DFT results

formula	symmetry	case	functional	remark	result
AuNi<sub>4</sub>Sc	No. 216	neutral Au vacancy (V<sub>Au</sub>), 24-atom cell	HISS	-	density of electronic states g(E) within roughly 0.4 eV on either side of the Fermi level 0.510 states/eV per atom
Si<sub>6</sub>Ti<sub>2</sub>V	No. 21	-	r2SCAN	-	average interband ε₂ between 800 and 2500 nm 26
P-4m2 InGaP2(100) [zincblende (110)] on F-43m SiGe(110)	-	-	r2SCAN+rVV10 with dielectric-dependent hybrid r2SCAN band edges	not checked against measurements	E<sub>v</sub>(film) - E<sub>v</sub>(substrate) -0.69 eV; E<sub>c</sub>(film) - E<sub>c</sub>(substrate) 0.19 eV
MgO<sub>5</sub>SiTi	No. 9	at 600 K	r2SCAN	-	upper cut-off frequency enclosing 50% of the integrated spectral thermal conductivity κ(ω) 85 1/cm; upper cut-off frequency enclosing 90% of the integrated spectral thermal conductivity κ(ω) 419 1/cm
pyrite-type MgSe<sub>2</sub>	No. 205	-	r2SCAN+rVV10	-	formation energy -1.00 eV atom⁻¹
Ag<sub>4</sub>O<sub>4</sub>S	No. 121	-	r2SCAN	-	solar absorptance of an opaque sample 66 %; luminous transmittance T<sub>lum</sub> for a 10 nm thin film 95 %; width of the hyperbolic region 1.76 eV; average interband ε₂ between 800 and 2500 nm 0.97
Si<sub>6</sub>Sn	No. 12	-	r2SCAN	-	magnetization M 0.00 μB/atom
ScAu4In	Cmmm	-	r2SCAN	-	imaginary dielectric function ε<sub>2</sub> (interband only) at 0.5 eV 42; imaginary dielectric function ε<sub>2</sub> (interband only) at 0.75 eV 28; imaginary dielectric function ε<sub>2</sub> (interband only) at 1 eV 28; imaginary dielectric function ε<sub>2</sub> (interband only) at 1.25 eV 25; imaginary dielectric function ε<sub>2</sub> (interband only) at 1.5 eV 22; imaginary dielectric function ε<sub>2</sub> (interband only) at 2 eV 21
2H-CuO<sub>2</sub>Y	-	-1.6% uniaxial strain along [0001]	HSE06	-	average volume per atom 15.2 A^3/atom
ZrV3C4	R-3m	-	LDA	-	density of electronic states g(E) within roughly 0.2 eV on either side of the Fermi level 0.494 states/eV per atom
Br<sub>6</sub>K<sub>2</sub>LiSc	No. 87	-	r2SCAN+D3(BJ)-ATM	-	⟨ε<sub>∞</sub>⟩ 3.239; zero-frequency electronic refractive index (directional average) 1.800; refractive index difference n<sub>e</sub> − n<sub>o</sub> -0.006
PtTeY<sub>2</sub>	No. 160	-	r2SCAN+SOC	-	average volume per atom 27.4 A^3/atom
Y2Se2S	Immm	-	r2SCAN+rVV10	-	⟨V<sub>Bader</sub>⟩(Y) 14.9 Å^3; ⟨V<sub>Bader</sub>⟩(Se) 36.3 Å^3; ⟨V<sub>Bader</sub>⟩(S) 34.4 Å^3
LaNiZn	No. 12	-	r2SCAN	-	σ<sub>abs</sub>/V for a small spherical nanoparticle in water at λ = 400–700 nm 17 μm²/μm³; σ<sub>abs</sub>/V for a small spherical nanoparticle in water at λ = 700–1350 nm 4.9 μm²/μm³
β-O<sub>2</sub>Te	-	at 300 K	r2SCAN+rVV10	-	upper cut-off frequency enclosing 50% of the integrated spectral thermal conductivity κ(ω) 46 1/cm; upper cut-off frequency enclosing 90% of the integrated spectral thermal conductivity κ(ω) 185 1/cm
cubic perovskite CsF<sub>3</sub>Sr	-	(100) facet, SrF<sub>2</sub>-terminated, with CsF beneath, from the bulk band edges	HSE06	-	surface electron affinity χ -0.69 eV
In<sub>0.375</sub>Ga<sub>0.625</sub>As<sub>0.6875</sub>Sb<sub>0.3125</sub>/In<sub>0.125</sub>Al<sub>0.875</sub>Sb interface grown on InAs(001)	-	-	HSE06 with spin–orbit coupling	-	E<sub>c</sub>(second layer) - E<sub>c</sub>(first layer) 1.09 eV; E<sub>v</sub>(first layer) - E<sub>v</sub>(second layer) 0.0403 eV; calculated band gap E<sub>g</sub> of the first layer 0.188 eV; calculated band gap E<sub>g</sub> of the second layer 1.32 eV
As<sub>4</sub>IRb<sub>3</sub>Zn<sub>4</sub>	No. 123	-	r2SCAN	-	formation energy -0.63 eV atom⁻¹
GeNbNi	No. 62	+2% biaxial strain in the (001) plane	PBEsol	-	density of electronic states g(E) within roughly 0.4 eV on either side of the Fermi level 0.612 states/eV per atom; E<sub>strain</sub> 11.06 meV per atom; half-trace of the in-plane stress tensor (compression negative) 6.335 GPa
AgGaSc	No. 157	neutral Ga vacancy (V<sub>Ga</sub>), 27-atom cell	r2SCAN	-	density of electronic states g(E) within roughly 0.4 eV on either side of the Fermi level 0.530 states/eV per atom
Mn<sub>12</sub>P<sub>7</sub>Tb<sub>2</sub>	No. 174	-	r2SCAN	4f moments left out	volume dependence of the magnetic moment, ∂ln m/∂ln V 1.26; bulk modulus 89.0 GPa
Cr<sub>4</sub>Mo<sub>5</sub>V	No. 123	-	r2SCAN	-	number of 3d electrons per vanadium atom in filled states 3.9; mean energy of the filled vanadium 3d states measured from the Fermi level -1.82 eV; number of 4d electrons per molybdenum atom in filled states 5.2; mean energy of the filled molybdenum 4d states measured from the Fermi level -2.79 eV; number of 3d electrons per chromium atom in filled states 5.1; mean energy of the filled chromium 3d states measured from the Fermi level -2.22 eV
BiIn<sub>3</sub>Te	No. 11	(10-1) facet, In-terminated, with Te beneath	r2SCAN+rVV10	-	mean in-plane tensile surface stress 0.1 N/m
Pd<sub>2</sub>Si(10-10)/YVO<sub>4</sub>(100) stack	-	-	r2SCAN+rVV10	-	minimum interfacial distance 1.71 angstrom